PET-OMat-S (machine-learned potential) run on V6WMn (Cmmm) finished: unit cell volume (Z = 2) = 214.0 Å³
HSE06 run on chalcopyrite CdSnAs2 finished: unit-cell volume = 452.2 Å³, number of formula units Z = 4
LDA run on Hg5SSe2Te2 (Imm2) finished: volume of the conventional unit cell = 592.9 Å³, number of formula units Z = 2
PET-MAD-S 1.6 (machine-learned potential) run on Na2FI (R-3m) finished: unit-cell volume (hexagonal axes, Z = 3) = 262.6 Å³
r²SCAN run on ScIn3S6 (R3) finished: volume of the unit cell (hexagonal axes, 30 atoms) = 661.4 Å³, volume per atom = 22.05 Å³
r2SCAN+D3(BJ) run on CaMnReO8 (Cm) finished: volume of the unit cell (22 atoms) = 328.3 Å³
PBEsol run on CdHgTe2 (Pmn21) finished: unit cell volume (8 atoms) = 274.8 Å³, volume per atom = 34.35 Å³
r²SCAN run on CsLa2Te3 (P-3m1) finished: volume of the conventional unit cell (6 atoms) = 241.6 Å³
r²SCAN run on CaZnGa3 (I-4m2) finished: volume of the unit cell (10 atoms) = 190.5 Å³
HSE06 run on MgRh2Sn2 (P-3m1) finished: unit cell volume (5 atoms) = 92.00 Å³
PBE run on NiCuAl2 (P4/mmm) finished: unit cell volume = 50.73 Å³, number of formula units Z = 1
PBE run on LuV2Fe10 (Immm) finished: unit cell volume = 329.9 Å³, number of atoms in the cell = 26